DFT results

[DFT-r2SCAN] Cd3Mg2Se4Te2Zn in Cm: cell volume (24 atoms) = 700.0 Å³, volume per atom = 29.17 Å³
[MACE-MPA-0 (machine-learned potential)] BCFeZr in P4mm: cell volume V (8 atoms) = 87.39 Å³
[DFT-PBEsol] Ba2CuSe6Te in I4/m: volume of the conventional unit cell (Z = 2) = 554.0 Å³, volume per atom = 27.70 Å³
[r2SCAN+U] FeO3Te in Pnma: conventional cell volume (Z = 4) = 252.2 Å³, volume per atom = 12.61 Å³
[DFT-r2SCAN] Ni10Cu8O in P-3m1: cell volume V = 416.5 Å³, number of atoms in the cell = 38, volume per atom = 10.96 Å³
[DFT (LDA)] B2NP in P-6m2: cell volume V = 47.19 Å³, number of formula units Z = 1
[DFT-PBEsol] NiAs (nickel monoarsenide) in F-43m: unit cell volume (8 atoms) = 141.7 Å³
[r2SCANh] 2MC-IO7Sb5: unit cell volume (52 atoms) = 1039 Å³, volume per atom = 19.98 Å³
[SevenNet-0 (machine-learned potential)] BaMn2Bi2 in I4/mmm (remark: not the ground state): unit cell volume (Z = 2) = 288.1 Å³
[r2SCAN+D3(BJ)-ATM] HgMgS3Zn in Imm2: unit cell volume (Z = 2) = 268.3 Å³
[DFT-r2SCAN] Mg4RuAu3 in P4/mmm: unit-cell volume = 133.8 Å³, number of formula units Z = 1
[AM05] B2 AuLu: cell volume = 42.05 Å³, number of atoms in the cell = 2
[DFT-HSE06] Pd8Pt4TaZr3 in I4/mmm: cell volume V (32 atoms) = 505.5 Å³, volume per atom = 15.80 Å³
[r2SCAN+rVV10] CuBiSb2 in P-3: conventional cell volume = 1089 Å³, number of formula units Z = 10
[r2SCAN+D4] B2Nd3Ni13 in P6/mmm: unit cell volume (Z = 1) = 231.7 Å³
[PET-OMat-S (machine-learned potential)] CoNiSi4 in P4/mmm: unit cell volume (6 atoms) = 77.65 Å³